Within DFT (r2SCAN), Rh<sub>9</sub>Y<sub>4</sub>Si<sub>5</sub> (space group R-3m, No. 166) (remark: has imaginary modes; without LO-TO splitting) is found to have a highest zone-center phonon of 459 cm⁻¹.
Y<sub>2</sub>CSe (space group R3m, No. 160) was studied in DFT (r2SCAN) (remark: without LO-TO splitting), where its highest zone-center phonon equals 466 cm⁻¹.
SiGe<sub>7</sub> (space group P-4m2, No. 115) was studied in DFT (LDA) (remark: without LO-TO splitting), where its highest zone-center phonon equals 401 cm⁻¹.
B19 TiAu (space group Pmma) (+0.5% biaxial strain in the (001) plane) was studied in PET-OMat-S (machine-learned potential) (remark: without LO-TO splitting), where its highest zone-center phonon equals 192 cm⁻¹.
Within DFT (r2SCAN), TaLaON<sub>2</sub> (space group Fmmm, No. 69) (remark: has imaginary modes; without LO-TO splitting) is found to have a highest zone-center phonon of 910 cm⁻¹.
kuksite (Pb<sub>3</sub>Zn<sub>3</sub>TeO<sub>14</sub>P<sub>2</sub>) was studied in DFT (r2SCAN) (remark: without LO-TO splitting), where its highest zone-center phonon equals 1064 cm⁻¹.
B3PAsSb (space group Cm) (-0.8% uniaxial strain along [100]) was studied in DFT (r2SCAN) (remark: without LO-TO splitting), where its highest zone-center phonon equals 773 cm⁻¹.
Sn<sub>2</sub>Sc (space group I4<sub>1</sub>/amd, No. 141) was studied in DFT (r2SCAN) (remark: without LO-TO splitting), where its highest zone-center phonon equals 222 cm⁻¹.
In<sub>2</sub>Ba<sub>2</sub>O<sub>5</sub> (space group C2/c, No. 15) was studied in DFT (r2SCAN) (remark: has imaginary modes; without LO-TO splitting), where its highest zone-center phonon equals 656 cm⁻¹.
FrKLiAuTe2 (space group P3m1) was studied in PET-MAD-S 1.6 (machine-learned potential) (remark: without LO-TO splitting), where its highest zone-center phonon equals 324 cm⁻¹.
Within DFT (r2SCAN), Ga<sub>2</sub>CdSiAs<sub>4</sub> (space group I-42m, No. 121) (remark: without LO-TO splitting) is found to have a highest zone-center phonon of 390 cm⁻¹.
Within DFT (r2SCAN), Ti<sub>8</sub>CN (space group Fm-3m, No. 225) (remark: without LO-TO splitting) is found to have a highest zone-center phonon of 604 cm⁻¹.
Within DFT (r2SCAN), Ag2MgTiS4 (space group I-4) (remark: without LO-TO splitting) is found to have a highest zone-center phonon of 407 cm⁻¹.
Within hybrid DFT (HSE06), NiNb<sub>2</sub>Si<sub>2</sub> (space group Immm, No. 71) (remark: without LO-TO splitting) is found to have a highest zone-center phonon of 494 cm⁻¹.
Within PET-MAD-S 1.6 (machine-learned potential), SnAg<sub>2</sub>P<sub>2</sub> (space group P-3m1, No. 164) (remark: without LO-TO splitting) is found to have a highest zone-center phonon of 236 cm⁻¹.
Within r2SCANh, TiPoO4 (space group Cc) (remark: without LO-TO splitting) is found to have a highest zone-center phonon of 742 cm⁻¹.
Within DFT (LDA), FeB (space group P-6m2, No. 187) (remark: without LO-TO splitting) is found to have a highest zone-center phonon of 660 cm⁻¹.
Within r2SCAN+D3(BJ), ReMo<sub>2</sub>SSe<sub>5</sub> (space group Cm, No. 8) (-2.4% biaxial strain in the (001) plane) (remark: without LO-TO splitting) is found to have a highest zone-center phonon of 392 cm⁻¹.
InNaP<sub>2</sub>Se<sub>3</sub>S<sub>3</sub> (space group P1, No. 1) (on the lattice of NaAlP2Se3S3) was studied in r2SCAN+D3(BJ) (remark: without LO-TO splitting), where its highest zone-center phonon equals 575 cm⁻¹.
Within DFT (r2SCAN), BiAgSrBa (space group F-43m, No. 216) (at 2 GPa) (remark: without LO-TO splitting) is found to have a highest zone-center phonon of 105 cm⁻¹.
Within DFT (r2SCAN), CuYCaTeS<sub>2</sub> (space group Cmcm, No. 63) (remark: without LO-TO splitting) is found to have a highest zone-center phonon of 293 cm⁻¹.
Within MACE-MPA-0 (machine-learned potential), Ca3ZnO4 (space group Pm) (remark: without LO-TO splitting) is found to have a highest zone-center phonon of 460 cm⁻¹.
Within DFT-PBEsol, Lu2Se3 (space group R-3c) (remark: without LO-TO splitting) is found to have a highest zone-center phonon of 200 cm⁻¹.
Cu<sub>2</sub>Ni<sub>3</sub>Ge (space group Cmmm, No. 65) was studied in DFT-PBEsol (remark: without LO-TO splitting), where its highest zone-center phonon equals 281 cm⁻¹.
Within DFT-PBEsol, Cd3Sn2Te5 (space group C2/m) (remark: without LO-TO splitting) is found to have a highest zone-center phonon of 122 cm⁻¹.
Cd<sub>3</sub>MgS<sub>3</sub>Se (space group P3m1, No. 156) (at 1 GPa) was studied in SG4 (remark: without LO-TO splitting), where its highest zone-center phonon equals 324 cm⁻¹.
Co<sub>2</sub>CuF<sub>9</sub> (space group C2, No. 5) was studied in r2SCAN+U (remark: without LO-TO splitting), where its highest zone-center phonon equals 649 cm⁻¹.
CaRb<sub>2</sub>P<sub>2</sub>O<sub>6</sub> (space group R-3m, No. 166) was studied in DFT (r2SCAN) (remark: without LO-TO splitting), where its highest zone-center phonon equals 1073 cm⁻¹.
Within DFT (r2SCAN), CuPd2 (space group I4/mmm) (remark: without LO-TO splitting) is found to have a highest zone-center phonon of 223 cm⁻¹.
Within DFT-PBEsol, scheelite-type KTcO4 (space group I41/a) (-0.8% biaxial strain in the (001) plane) (remark: without LO-TO splitting) is found to have a highest zone-center phonon of 923 cm⁻¹.
Within DFT-PBEsol, Ta<sub>2</sub>NaRbO<sub>6</sub> (space group Amm2, No. 38) (on the lattice of KNaTa2O6) (remark: without LO-TO splitting) is found to have a highest zone-center phonon of 879 cm⁻¹.
CoAu2In2 (space group P3m1) was studied in DFT (r2SCAN) (remark: without LO-TO splitting), where its highest zone-center phonon equals 198 cm⁻¹.